Within r²SCAN+U, Li₂NiO₃ (Fddd) is found to have a bulk modulus K of 134 GPa.
Within r²SCAN, Mg₆RhPt (I4/mmm) is found to have a bulk modulus K of 59 GPa.
InSe₂ (C2/m) was studied in HSE06, where its ε_∞ equals 8.54, its RI equals 2.92, its birefringence equals 0.159, its electronic zero-frequency reflectivity R(0) equals 0.240 and its α_e equals 13.4 Å³ per formula unit.
Within PBEsol, a Mn₃Pt(111) slab (Pm-3m) (t_film = 4.1 Å) is found to have an average nearest-neighbor distance of 2.317 angstrom, a z_max − z_min of the slab's atomic positions of 2.052 angstrom and a closest atom–atom distance of 2.250 angstrom.